DFT results

At the r²SCAN+rVV10 with HSE06 band edges level, SnSe2 on ZrNI (remark: this method failed a lab check: barrier for holes) shows a valence band step from SnSe₂ to ZrNI of 1.12 eV.

At the r²SCAN+rVV10 with HSE06 band edges level, GaS on WTe2 (remark: this method failed a lab check: barrier for holes) shows a valence band step from GaS to WTe₂ of 2.102 eV.

According to r²SCAN+rVV10 with HSE06 band edges, HfSe₂/GeS bilayer (remark: this method failed a lab check: barrier for holes) has a valence band step from HfSe₂ to GeS of 0.328 eV.

At the r²SCAN+rVV10 with HSE06 band edges level, HfS₃/SnS₂ bilayer (remark: this method failed a lab check: barrier for holes) shows a valence band step from HfS₃ to SnS₂ of -0.792 eV.